Computed values

Compound  Space group  System  Method  Remark  Result  lab value
NiMnN2  I-42d, no. 122  -  DFT (r2SCAN)  -  net magnetization 0.25 μB per atom  -
CoRhIr4  Cmc2_1, no. 36  -  DFT (r2SCAN)  -  density of states at the Fermi level with spin-orbit coupling 0.95 per eV per atom; E_coh (SOC) 5.88 eV per atom  -
Ba3MnO5  I4/mcm, no. 140  -  r²SCAN+U  -  nearest-neighbour Mn–O distance 1.77 angstrom; nearest-neighbour Ba–O distance 2.66 angstrom  -
HfSiO4 glass  -  Hf-site Ta (Ta_Hf), mean over sites  hybrid DFT (HSE06)  this method failed its lab check; a learned potential made the glass  E(+/0) - E_VBM 4.52 eV; E_CBM - E(+/0) 1.42 eV; E(0/−) - E_VBM 5.06 eV; E_CBM - E(0/−) 0.88 eV; E(+/−) - E_VBM 4.79 eV; E_CBM - E(+/−) 1.15 eV  -
K3NaS4O10  Pm, no. 6  -  DFT-PBEsol  -  mean atomic volume 16.6 Å^3/atom  -
AgAlSnTe4  I-4, no. 82  at 600 K  r²SCAN+rVV10  -  cutoff frequency for 50% of the phonon heat transport in 100 nm grains 28 cm⁻¹; cutoff frequency for 90% of the phonon heat transport in 100 nm grains 52 cm⁻¹  -
Ba5Pt2In  Immm, no. 71  -  DFT (r2SCAN)  -  spectral reflectance R(λ) at 450 nm 22 %; spectral reflectance R(λ) at 550 nm 39 %; spectral reflectance R(λ) at 633 nm 48 %; spectral reflectance R(λ) at 650 nm 49 %  -
La2RhIr3Si4  P-4m2, no. 115  -  DFT (r2SCAN)  -  calculated E_g 0.00 eV  -
Cs5Sb2Br2  Cmce, no. 64  -  r²SCAN+rVV10  -  ΔE_f -1.23 eV per atom  -
cubic barium metatitanate  -  -  DFT (r2SCAN)  -  E above hull 9 meV per atom; cohesive energy 6.45 eV per atom; crystal density 6.08 g/cm3  density = 6 g/cm³ (cubic perovskite)
CsHgScSeS2  Cmcm, no. 63  -  HSEsol, of the electrons alone, at long wavelengths  -  birefringence 0.515; refractive index 2.342  -
MgPbBr4  P2/m, no. 10  2D slab, 2 layers  MACE-MPA-0+D3(BJ) (machine-learned potential)  -  energy of cleavage 0.17 J m⁻²  -
CaPd(CO3)2  R-3, no. 148  -  DFT (r2SCAN)  -  avg. on-site spring constant k of Ca 130 N/m; avg. on-site spring constant k of Pd 187 N/m; avg. on-site spring constant k of C 868 N/m; avg. on-site spring constant k of O 390 N/m  -
Rh6SnSb  Fm-3m, no. 225  -  DFT-PBEsol  -  lowest zone-centre optic mode frequency (negative when imaginary) 78.76 cm⁻¹; λ 0.382; electronic mean free path at T = 300 K 4.460 nm  -
P42/mnm IrO2(110) on Fm-3m CaS(100)  -  -  r²SCAN+rVV10 with HSE06 band edges  this method failed a lab check: a barrier's change between two metals on one substrate  φ_Bn 1.97 eV; φ_Bp 1.42 eV  -
Cs3RbK2H6  C2/m  -  hybrid DFT (HSE06)  -  calculated E_g 3.45 eV  -